With r²SCAN with HSE06 band edges, we obtain for a substitutional S impurity at the F site (S_F) in MgGaF5 (space group C2221, No. 20) (Wyckoff site 4a, x = 0.66, y = 0, z = 0) (remark: further charges may be stable) a trap level E_t − E_v (3+/2+) of 1.98 eV, a trap depth E_c − E_t (3+/2+) of 6.36 eV, a trap level E_t − E_v (2+/+) of 2.40 eV, a trap depth E_c − E_t (2+/+) of 5.94 eV, a trap level E_t − E_v (+/0) of 3.54 eV and a trap depth E_c − E_t (+/0) of 4.79 eV.
Calculations on Ca on Ba's site in BaCaGa4O8 (space group Imm2) (in the growth that favours it most) with r²SCAN with HSE06 band edges yield a defect formation energy at mid-gap of 0.77 eV.
With r²SCAN + SOC, we obtain for electrons in MgGa2TiO6 (space group R3) a thermopower S with 1e+18 carriers/cm³ at 600 K of -849 uV/K, a thermopower S with 1e+19 carriers/cm³ at 600 K of -651 uV/K, a thermopower S with 1e+20 carriers/cm³ at 600 K of -452 uV/K and a thermopower S with 1e+21 carriers/cm³ at 600 K of -254 uV/K.
With rMS-RPBEl, we obtain for CdGa4Se7 (space group C2/c, No. 15) (remark: doubtful: it includes the strain energy of another functional's geometry) a ΔH_f of -0.46 eV per atom.
With r2SCAN, we obtain for Hf2Ru5B2Sb (space group P4/mbm) a L* of 75, a colour parameter a* of 0.00, a b* (CIELAB color) of -2 and a metric chroma C*_ab of 2.
Calculations on Na2LiCrH6 (space group Fm-3m, No. 225) with r2SCAN yield a calculated direct band gap of 3.47 eV.
Calculations on Ti3N (space group R-3c) with r2SCAN yield a spectral bandwidth of optical hyperbolicity of 0.00 eV, a chroma C* of 6, a CIELAB lightness of 78, a color coordinate a* of -3, a CIELAB yellow-blue coordinate b* of 5 and a minimum principal-axis plasma energy ħω_p,min of 2.40 eV.
Calculations on the (021) surface of Ti3V5Co8Cu3Si8 (space group Pmm2) (no spin) with r2SCAN (remark: may be polar) yield a surface energy per unit area of 2.57 J/m2.